Pb2SnSe3 (P-3m1, #164); SevenNet-0 (machine-learned potential); unit-cell volume (Z = 1): 176.0 Å³